First-principles data

Calculations on PdAg<sub>4</sub>Sn (C2/m) with MACE-MPA-0 (machine-learned potential) yield a volume of the unit cell (12 atoms) of 219.1 Å³. With r2SCAN, we obtain for Ag<sub>2</sub>AuAsS<sub>4</sub> (I-4) a cell volume V of 360.5 Å³ and a number of formula units Z of 2. With PBEsol, we obtain for Nb<sub>3</sub>InO<sub>9</sub> (P6mm) a cell volume V of 189.4 Å³ and a number of formula units Z of 1. With PBEsol, we obtain for Mo<sub>6</sub>PtNi<sub>2</sub> (P-3m1) a conventional cell volume of 129.2 Å³ and a number of formula units Z of 1. With r²SCAN+rVV10, we obtain for parascandolaite (KMgF<sub>3</sub>) a unit cell volume of 62.25 Å³ and a number of atoms in the cell of 5. Calculations on Cu<sub>2</sub>CdI<sub>4</sub> (C2/m) with optB86b-vdW yield a unit cell volume (Z = 2) of 431.1 Å³ and a volume per atom of 30.79 Å³. With r2SCAN, we obtain for Y<sub>7</sub>Pt<sub>3</sub> (P6<sub>3</sub>mc) a conventional cell volume (20 atoms) of 539.0 Å³ and a volume per atom of 26.95 Å³. With LDA, we obtain for La<sub>3</sub>AsS<sub>2</sub> (Immm) a volume of the unit cell of 306.4 Å³ and a number of formula units Z of 2. With r2SCAN, we obtain for Pd<sub>8</sub>Si (I4/mmm) a unit-cell volume of 261.5 Å³, a number of atoms in the cell of 18 and a volume per atom of 14.53 Å³. Calculations on K2Li3InS4 (P42/mcm) with PBE yield a unit cell volume of 459.4 Å³ and a number of atoms in the cell of 20. Calculations on alpha-Mg3Bi2 (P-3m1) with PBEsol yield a conventional cell volume (Z = 1) of 137.7 Å³. With HSE06, we obtain for AgCuAsO4 (I-4) (remark: doubtful: it relaxed to a cell whose proportions differ from the given one's by over 8%) a cell volume V (14 atoms) of 202.7 Å³. Calculations on rock-salt LiBr (Fm-3m) with PBE+D3(BJ) yield a cell volume V of 156.2 Å³ and a number of atoms in the cell of 8. With r2SCAN, we obtain for LaIr2Si (I41/amd) a unit-cell volume (32 atoms) of 607.4 Å³ and a volume per atom of 18.98 Å³. With MS-PBEl, we obtain for ZrSbSe (Immm) a unit cell volume (12 atoms) of 280.6 Å³. Calculations on CaPdAu (Imma) with optB88-vdW yield a unit cell volume of 243.1 Å³ and a number of formula units Z of 4. Calculations on ZnMnSnO<sub>4</sub> (P4<sub>1</sub>22) with r²SCAN+U yield a unit cell volume (28 atoms) of 339.4 Å³. With r²SCAN+D4, we obtain for 3R-GaSe a unit cell volume (hexagonal axes, Z = 6) of 295.7 Å³. With LDA, we obtain for Li13Ge5 (P-3m1) a unit cell volume (18 atoms) of 253.1 Å³. Calculations on Rb4NaAt5 (R-3m) with r²SCAN+rVV10 yield a volume of the conventional unit cell (hexagonal axes, 30 atoms) of 1455 Å³ and a volume per atom of 48.51 Å³. With SevenNet-0 (machine-learned potential), we obtain for LaCrO3 (Pm-3m) (remark: not the ground state) a cell volume of 60.47 Å³ and a number of formula units Z of 1. With PBEsol, we obtain for Ta2W3Ru2 (R-3m) a unit-cell volume (hexagonal axes) of 327.4 Å³, a number of formula units Z of 3 and a volume per atom of 15.59 Å³. Calculations on CaAgBi (P6<sub>3</sub>mc) with r²SCANh yield a cell volume (Z = 2) of 159.3 Å³ and a volume per atom of 26.54 Å³. Calculations on τ-MnAl with BEEF-vdW yield a cell volume (2 atoms) of 26.51 Å³. Calculations on InTl<sub>2</sub> (I4/mmm) with vdW-DF-cx yield a volume of the unit cell of 166.7 Å³, a number of formula units Z of 2 and a volume per atom of 27.79 Å³. With PET-MAD-S 1.6 (machine-learned potential), we obtain for CsKLuInCl6 (R3) a cell volume (hexagonal axes) of 1003 Å³ and a number of formula units Z of 3. With r2SCAN, we obtain for TiTaReOs (R-3m) a volume of the unit cell (hexagonal axes) of 370.6 Å³, a number of atoms in the cell of 24 and a volume per atom of 15.44 Å³. With r2SCAN, we obtain for Ga<sub>2</sub>LaYO<sub>6</sub> (R32) a volume of the conventional unit cell (hexagonal axes, Z = 3) of 342.0 Å³. With PBEsol, we obtain for KTlAl<sub>2</sub>H<sub>8</sub> (Cmmm) a volume of the unit cell (24 atoms) of 269.5 Å³. Calculations on Zn<sub>2</sub>Cd<sub>3</sub>SSe<sub>2</sub>Te<sub>2</sub> (Cm) with PET-OMat-S (machine-learned potential) yield a unit cell volume of 573.6 Å³ and a number of atoms in the cell of 20. With r²SCANh, we obtain for Ge<sub>3</sub>Te<sub>2</sub>Se (P3m1) a conventional cell volume of 160.6 Å³ and a number of formula units Z of 1. Calculations on Nb<sub>8</sub>Au (I4/mmm) with PBEsol yield a volume of the unit cell of 314.3 Å³ and a number of formula units Z of 2.